Calculated properties

Compound & Symmetry & Theory & Result \\
\hline
rock-salt ScP & Fm-3m & PBEsol & cell volume 145.0 Å³; number of atoms in the cell 8 \\
CaY2Si3O10 & P-1 & r2SCAN & volume of the conventional unit cell 398.4 Å³; number of formula units Z 2 \\